Formula	Symmetry	System	Method	Remark	Result
C₃H₇NS	P2₁2₁2₁	-	r²SCAN+rVV10	-	conduction-band density-of-states effective mass 3.9 m_0; conduction-band effective DOS at 300 K 2e+20 per cm³; energy separation to the next conduction band 0.00 eV; hole eff. mass 5.5 m_0; valence band DOS mass 7.5 m_0; N_v at 300 K 5.1e+20 per cm³
Nb₄Rh₅Ir	P1̄	-	r2SCAN	-	average interband ε₂ between 800 and 2500 nm 61
Ti₅VCo₄	P4/mmm	-	r2SCAN	-	Fermi-level DOS projected onto Ti 3d orbitals (per eV per Ti atom) 0.76; Fermi-level DOS projected onto V 3d orbitals (per eV per V atom) 1.28; Fermi-level DOS projected onto Co 3d orbitals (per eV per Co atom) 0.20
K₂LaCeTe₄	P2/m	-	HSE06	-	theoretical min. direct gap 2.21 eV
K₂Al₂O₃F₂	C2/m	electrons in the conduction band	r²SCAN+SOC	-	S (900 K, doping 1e+18 cm⁻³) -548 uV/K; S (900 K, doping 1e+19 cm⁻³) -351 uV/K; S (900 K, doping 1e+20 cm⁻³) -167 uV/K
MoSe₃	Imma	-	r2SCAN	-	V/N 22.9 Å^3/atom
PdTe₂	P3̄m1	dilute V dopant	r²SCAN+rVV10	it replaces Pd; with a chemical potential of -1.05 eV for the replaced atom	enthalpy of dissolution of the solute from its elemental form -1.02 eV
Be2SnGeAs4	I-4	C on As's site	r²SCAN with HSE06 band edges	-	trap level E_t − E_v (0/1-) 0.03 eV; trap depth E_c − E_t (0/1-) 1.28 eV
ordered W₀.₂₅Mo₀.₇₅Te₀.₅Se₁.₅	P6̄m2	-	r²SCAN+rVV10	-	W 5d electron count per atom (filled states) 5.0; W 5d-band center vs. VBM (occupied states) -3.37 eV; Mo 4d electron count per atom (filled states) 5.3; Mo 4d-band center vs. VBM (occupied states) -2.97 eV; Te 5s electron count per atom (filled states) 1.8; Te 5s-band center vs. VBM (occupied states) -11.37 eV
ordered Mg₀.₇₅Hg₀.₂₅Te	R3m	-	r²SCAN+rVV10	-	E_form -0.81 eV/atom
Nb₃VCr₂Co₂	Cmcm	-	PET-OMat-S (machine-learned potential)	-	incompressibility 186 GPa
α-quartz SiO2	P3221	Mg on Si's site next to interstitial Na	HSE06	the host may rearrange around Mg_Si–Na_i(+2); shallow levels aren't counted	highest stable charge state 2 e
Ti₆Bi₂P	P6̄2m	-	r2SCAN	-	theoretical band gap with SOC 0.00 eV
Co2NiAl2	R3m	-	r²SCAN+rVV10	doubtful: it includes the strain energy of another functional's geometry	E_form -0.33 eV/atom
AuInSe2	C2	-	r²SCAN+rVV10	-	hole effective mass at 8° from the a* axis 0.84 m_0; m_h* (8° from c) 1.6 m_0; effective mass of holes in the b direction 4.6 m_0
RbK₂PdF₅	P4/mbm	holes	r²SCAN+SOC	The holes are so heavy that they may hop rather than move in bands, which the calculation assumes	S (300 K, doping 1e+18 cm⁻³) 815 uV/K; S (300 K, doping 1e+19 cm⁻³) 616 uV/K; S (300 K, doping 1e+20 cm⁻³) 418 uV/K; S (300 K, doping 1e+21 cm⁻³) 214 uV/K
Fm-3m Ag(111) on F-43m HoNiSb(110), fit 2	-	-	r²SCAN+rVV10	this method failed a lab check: work of separation	ideal work of separation 1.83 J/m2
UO₃	Pm3̄m	Ce replacing U, reservoirs: phases into which the host would decompose	r²SCAN with HSE06 band edges	The perfect crystal gains by a distortion that a defect or a carrier set off in another calculation, so it is probably unstable at 0 K, and these numbers are for the undistorted form	charge-state -2 formation energy (E_F at the VB maximum) 5.17 eV
FeAl₂P₃O₁₂	R3̄c	temperature: 300	Boltzmann equation in PET-OMat, on a structure that the potential relaxed and DFT didn't	-	directionally averaged lattice contribution to the thermal conductivity at 300 K (MLFF + BTE) 6.17 W/mK; κ_L along the highest-κ_L direction (BTE, MLIP, 300 K) 6.33 W/mK; smallest principal value of the MLIP-based BTE lattice thermal conductivity tensor at 300 K 5.85 W/mK; ratio of largest to smallest principal lattice thermal conductivity at 300 K from the phonon Boltzmann equation with a machine-learnt potential 1.08; κ_L,avg (300 K, isotopically pure, BTE, MLIP) 6.18 W/mK; MLIP-BTE average phonon linewidth normalized by frequency at 300 K 1.88 %
LaCuTeS	P21/c	-	r2SCAN	-	ratio of bulk modulus to shear modulus 1.89; speed of sound (longitudinal) 4.19 km/s; transverse sound velocity 2.33 km/s; Debye sound velocity v_D 2.60 km/s; Debye characteristic temperature 269 K; κ_min 0.60 W/mK
Mg3Ag2Zn2P4	P-3m1	-	r2SCAN	-	Fermi-level DOS projected onto Ag 4d orbitals (per eV per Ag atom) 0.025; Fermi-level DOS projected onto Zn 3d orbitals (per eV per Zn atom) 0.002; Fermi-level DOS projected onto P 3p orbitals (per eV per P atom) 0.057
GaVO3	Cmcm	at 600 K	r²SCAN+U	-	κ_lat (a axis) 13 W/mK; b-direction phonon thermal conductivity k_ph 5.9 W/mK; lattice thermal conductivity along the c axis 8.3 W/mK
ZrAg₂In	Fm3̄m	(110)-oriented surface, 9.5-Å-thick slab	r²SCAN+SOC	-	work function φ 4.50 eV
CsNpF₈	P4/nmm	-	r2SCAN	-	formation energy relative to the convex hull 0.0 meV atom⁻¹; cohesive energy (E_coh) 4.16 eV/atom; theoretical density 5.07 g/cm^3; spin-orbit-corrected formation energy per atom -2.994 eV/atom
Ni₂In₉	P2/m	-	r2SCAN	-	energy width ΔE of the hyperbolic window 0.00 eV; average interband ε₂ between 800 and 2500 nm 71
Heusler MgNi2In	Fm-3m	-	vdW-DF	-	E_form -0.13 eV/atom
RbTlGeOSeS	C2/m	-	r²SCAN+rVV10	-	electron effective mass 0.89 m_0
Sc₆Ni₅Ga	Cmmm	-	r2SCAN	-	Fermi-level DOS projected onto Sc 3d orbitals (per eV per Sc atom) 0.57; Fermi-level DOS projected onto Ni 3d orbitals (per eV per Ni atom) 0.53; Fermi-level DOS projected onto Ga 4s orbitals (per eV per Ga atom) 0.033; Fermi-level DOS projected onto Ga 4p orbitals (per eV per Ga atom) 0.62
Ru₄Al₃Ge	Pmmm	-	r2SCAN	-	volume-normalised absorption cross-section of a small spherical particle in water over 400–700 nm 17 μm²/μm³; volume-normalised absorption cross-section of a small spherical particle in water over 700–1350 nm 11 μm²/μm³
F4̄3m zinc selenide (111)B grown on P3̄m1 lanthanum oxysulfide (0001), fit 3	-	-	r²SCAN+rVV10	-	ideal work of separation 1.00 J/m2; closest atomic contact across the interface 1.86 Å; interface dipole 0.593 eV
Li₂GeN₂	P2₁/c	-	AFQMC on cohesion (with the RPA's size correction)	-	AFQMC cohesive energy 3.955 eV/atom; correlation fraction of the cohesive energy (E_coh^corr/E_coh) 48 %
MgCdSnPbS₄	I4̄	-	PBEsol	-	electron effective mass 0.51 m_0